Calculated properties

MnZnSe2 (space group P-4m2, no. 115) was studied in hybrid DFT (HSE06), where its total spin moment equals 0.00 μB per formula unit.

Na4WFe2As4 (space group I-42m, no. 121) was studied in r2SCAN+rVV10, where its net moment equals 0.00 μB/formula unit.

ZrGe2O6 (space group P42/mnm, no. 136) was studied in r2SCAN+rVV10, where its magnetic moment equals 0.00 μB/formula unit.

ZrAuIn (space group F-43m) was studied in r2SCAN+rVV10, where its net magnetic moment equals 0.00 μB/formula unit.

Within DFT (r2SCAN), CaHf2N3 (space group Pnma, no. 62) is found to have a total spin moment of 0.00 μB/formula unit.

rubidium monoxide (space group P-62m, no. 189) was studied in DFT (r2SCAN), where its magnetic moment per formula unit equals 0.00 μB.

Li2MgNi (space group F-43m, no. 216) was studied in DFT (r2SCAN), where its total magnetic moment per formula unit equals 0.00 μB.

Within DFT (r2SCAN), BaNdCdPSe2 (space group Cmcm) (remark: 4f moments left out) is found to have a total spin moment per formula unit of 0.00 μB.

Ti5Nb4Ga (space group P4/mmm, no. 123) was studied in DFT (PBE), where its magnetic moment per formula unit equals 0.00 μB.

Within DFT (r2SCAN), ScMoC2 (space group P63/m, no. 176) is found to have a total magnetic moment of 0.00 μB per formula unit.

Within DFT (LDA), MgZrFe4 (space group F-43m, no. 216) is found to have a magnetic moment per formula unit of 5.73 μB.

Ra2TiO4 (space group Cmcm, no. 63) was studied in r2SCAN+rVV10, where its magnetic moment equals 0.00 μB/formula unit.

YPtGa5 (space group P4/mmm, no. 123) was studied in DFT (r2SCAN), where its net magnetisation per formula unit equals 0.00 μB.

Within N12, Co2TeO3Cl2 (space group P21/m, no. 11) (remark: other calculations of this phase find no net moment) is found to have a total spin moment per formula unit of 6.0 μB.

Within r2SCAN+rVV10, Y3S2F2 (space group R-3m, no. 166) is found to have a total spin moment of 0.00 μB/formula unit.

La2GdGaO6 (space group Cmc21, no. 36) was studied in DFT (r2SCAN), where its magnetic moment equals 0.00 μB per formula unit.

SrAl2ThO6 (space group Pmma) was studied in DFT (r2SCAN), where its magnetic moment per formula unit equals 0.00 μB.

Within vdW-DF-cx, FeInO4 (space group P21/c, no. 14) (remark: another spin order may be lower) is found to have a total magnetic moment per formula unit of 3.0 μB.

Within DFT (r2SCAN), RbZn2VMoO8 (space group P21/c, no. 14) is found to have a magnetic moment of 0.00 μB/formula unit.

NaV4O8 (space group P41) was studied in r2SCAN+U, where its total magnetic moment equals 5.00 μB/formula unit.

Within r2SCAN+rVV10, La2PtN2 (space group I4/mmm, no. 139) is found to have a total magnetic moment of 0.00 μB/formula unit.

Within DFT (LDA), MgCoO2 (space group R-3m, no. 166) (remark: other calculations of this phase find no net moment) is found to have a net magnetic moment of 3.0 μB/formula unit.

SrHgSnS4 (space group Ama2, no. 40) was studied in r2SCAN+rVV10, where its total spin moment per formula unit equals 0.00 μB.

Within r2SCAN+rVV10, Zr2Te3I (space group P2/m, no. 10) is found to have a total magnetic moment of 0.00 μB/formula unit.

Within vdW-DF-cx, MnFe2Ge3 (space group Cmmm, no. 65) (remark: other calculations of this phase find no net moment) is found to have a total spin moment of 4.83 μB per formula unit.

Within DFT (r2SCAN), CsFeS2 (space group Immm, no. 71) is found to have a magnetic moment of 0.00 μB per formula unit.

RbCoF5 (space group P4/m) was studied in r2SCAN+U, where its net magnetic moment equals 0.00 μB per formula unit.

Within DFT (r2SCAN), MgPd2Al (space group P4/mmm) is found to have a total magnetic moment of 0.00 μB/formula unit.

Na2NiBeGa4As3 (space group R3m) was studied in DFT (PBEsol), where its total magnetic moment equals 0.00 μB per formula unit.

Within PBEsol+SOC, PrScSb (space group I4/mmm, no. 139) (remark: another spin order may be lower) is found to have a total magnetic moment of 3.72 μB per formula unit.

HfCoNiIn (space group F-43m) was studied in DFT (r2SCAN), where its magnetic moment equals 1.94 μB/formula unit.

Li2MgCoN2 (space group R3m, no. 160) was studied in r2SCAN+rVV10 (remark: not the ground state), where its net magnetic moment equals 3.00 μB per formula unit.